Calculated properties

r2SCAN meta-GGA predicts that ordered Ta0.75Nb0.25Ru (I4/mmm) (-0.8% uniaxial strain along [110]) has an avg. transverse strain ε_T of 0.225 %.
r2SCAN meta-GGA gives chalcopyrite-type CuPN2 (+2.25% uniaxial strain along [110]) an avg. transverse strain ε_T of -0.588 %.
HSE06 hybrid DFT predicts that CaMnSi2O6 (R-3) (-1% uniaxial strain along [11-20]) has an avg. transverse strain ε_T of 0.370 %.
r2SCAN meta-GGA gives VPO5 (P42/mbc) (+1% uniaxial strain along [001]) an avg. transverse strain ε_T of -0.451 %.
HSE06 hybrid DFT gives ilmenite CdSnO3 (R-3) (+1% uniaxial strain along [11-20]) an avg. transverse strain ε_T of -0.351 %.
r2SCAN meta-GGA gives wurtzite indium antimonide (-0.75% uniaxial strain along [0001]) an avg. transverse strain ε_T of 0.152 %.